Calculated properties

Compound	Symmetry	Functional	Superconducting temperature at other mu star (0.10) [K]	Superconducting temperature at other mu star (0.16) [K]
Au4Lu	I4/m	PBEsol+SOC	0.00	0.00
Pt2Sn3	P63/mmc	PBEsol+SOC	0.36	0.00
Ge4Sc5	Pnma	DFT (PBEsol)	0.63	0.00
CaLa4Te5	I4/mmm	r2SCAN meta-GGA	0.59	0.11